Simulation summary

Pt2AgAu5 [I4/mmm, tetragonal]
functional: HSE12
atomic volume: 16.9 Å³ per atom

Mg3Pd5 [Pbam]
functional: r²SCAN
g(E_F): 0.27 per eV per atom

CsNi2F6 [Fd-3m, cubic]
functional: r²SCAN
atomic volume: 14.4 Å³ per atom

IrNiCuAl [F-43m]
functional: SOGGA11
minimum optical phonon frequency ω_min at the Γ point (imaginary modes negative): 158.9 cm^-1

double perovskite Sr2CdTeO6
functional: r²SCAN
C46: -3.7 GPa

ScW5Mo6 [Immm]
functional: r²SCAN
atomic volume: 16.0 Å³ per atom

Ca4HfAs4 [P21/c, monoclinic]
functional: r²SCAN
ρ: 4.42 g/cm³
formation energy ΔE_cp relative to the most competing phases: 63 meV/atom
E_coh: 4.21 eV/atom

CaPdZn [Pnma, orthorhombic]
functional: r²SCAN
C44: 38.6 GPa
C55: 24.6 GPa
C66: 21.9 GPa

Cs3Rb2AuSbAs [R3m, rhombohedral]
functional: PBEsol
formation energy from the elements: -0.44 eV/atom

CaGdAl3O7 [P21, monoclinic]
functional: r²SCAN
electron effective mass along the a axis: 18 m₀
electron effective mass along the b axis: 28 m₀

Sc3Np(BO3)4 [R3, rhombohedral]
functional: r2SCAN+U
atomic volume: 11.0 Å³ per atom

YAgGa [C2/m]
functional: r²SCAN
Drude plasma energy ħΩ_p: 3.98 eV
rms Fermi velocity ⟨v_F²⟩^(1/2): 5.46 ×10⁵ m/s
λ × ρ_0: 18.7 ×10⁻¹⁶ Ω m²
plasma frequency along the direction where it is lowest: 3.27 eV
maximum plasma energy ħω_p: 4.40 eV
figure of merit ρλ along the optimal transport axis: 16.1 ×10⁻¹⁶ Ω m²